First-principles data

Calculations on monoclinic Ca<sub>2</sub>ScCrO<sub>6</sub> (P2<sub>1</sub>/c, No. 14) with HSE06 hybrid DFT yield a high-frequency dielectric constant of 5.66, a refractive index n of 2.38, a Δn of 0.058, a sub-bandgap reflectance of 0.167 and an electronic polarizability volume of 16.4 Å³ per formula unit.
With HSE06 hybrid DFT, we obtain for AgPdZr2F11 (C2/m) a high-frequency dielectric constant of 2.38, a refractive index n of 1.54, a Δn of 0.028, a sub-bandgap reflectance of 0.046 and an electronic polarizability volume of 17.5 Å³ per formula unit.